First-principles data

| compound | symmetry | method | remark | result |
|---|---|---|---|---|
| Ta2WSi2 | P4/mbm | DFT-LDA | - | unit cell volume (10 atoms) 147.3 Å³; volume per atom 14.73 Å³ |
| YCuOTe | Pmm2 | DFT (PBEsol) | - | unit cell volume (4 atoms) 81.38 Å³ |
| RaNbO3 | Pm-3m | DFT (r2SCAN) | - | unit cell volume 71.20 Å³; number of formula units Z 1 |
| Cu2GeTe3 | Imm2 | DFT (r2SCAN) | - | unit cell volume (12 atoms) 321.9 Å³ |
| Zr6VZn5 | Cmmm | DFT (r2SCAN) | - | unit cell volume 445.2 Å³; number of atoms in the cell 24 |
| BaAuZnIn | R3m | BLYP | - | unit cell volume (hexagonal axes, 12 atoms) 356.2 Å³; volume per atom 29.68 Å³ |
| LiZn3BO5 | P21 | DFT (r2SCAN) | - | unit cell volume 396.8 Å³; number of atoms in the cell 40; volume per atom 9.920 Å³ |
| RbGe2SiP3 | Pmc21 | HSEsol | - | unit cell volume 357.0 Å³; number of formula units Z 2 |
| Fe3CuO | Pm-3m | PET-OMat-S (machine-learned potential) | - | unit cell volume 70.49 Å³; number of atoms in the cell 5; volume per atom 14.10 Å³ |
| rocksalt GaN | Fm-3m | DFT (r2SCAN) | - | unit cell volume 74.99 Å³; number of atoms in the cell 8 |
| Tl3Cr4F13 | I4/mmm | DFT (r2SCAN) | - | unit cell volume 555.2 Å³; number of atoms in the cell 40; volume per atom 13.88 Å³ |
| CaAg6Ge2 | P4/mmm | MACE-MPA-0 (machine-learned potential) | - | unit cell volume (Z = 1) 177.3 Å³ |
| TiCuAl4 | I4/mmm | DFT-LDA | - | unit cell volume 213.3 Å³; number of formula units Z 2; volume per atom 17.78 Å³ |
| LaTiO3 | R-3c | DFT (r2SCAN) | - | unit cell volume (hexagonal axes) 370.8 Å³; number of formula units Z 6 |
| VWCO | R3m | LAK | - | unit cell volume (hexagonal axes) 126.5 Å³; number of atoms in the cell 12 |
| V4CP3 | P63/mmc | DFT (r2SCAN) | - | unit cell volume 193.4 Å³; number of formula units Z 2 |
| WGeSi | I4mm | DFT (PBE) | - | unit cell volume (Z = 2) 87.24 Å³ |
| AlSb | P63/mmc | DFT-LDA | - | unit cell volume (4 atoms) 90.24 Å³ |
| fluorite-type PtAl2 | Fm-3m | DFT (r2SCAN) | - | unit cell volume (Z = 4) 206.1 Å³; volume per atom 17.18 Å³ |
| zincblende CdTe | - | r2SCAN+rVV10 | - | unit cell volume (Z = 4) 278.6 Å³ |
| MnAgF6 | R-3 | DFT (PBEsol) | doubtful | unit cell volume (hexagonal axes, Z = 3) 307.1 Å³ |
| RhPtAl2 | P4/mmm | DFT (r2SCAN) | - | unit cell volume (Z = 1) 55.24 Å³; volume per atom 13.81 Å³ |
| GeSi9 | I-4m2 | SevenNet-l3i5 (machine-learned potential) | - | unit cell volume 414.8 Å³; number of formula units Z 2 |
| Mg2SnAs2Se | I-4m2 | DFT (r2SCAN) | - | unit cell volume (12 atoms) 325.4 Å³ |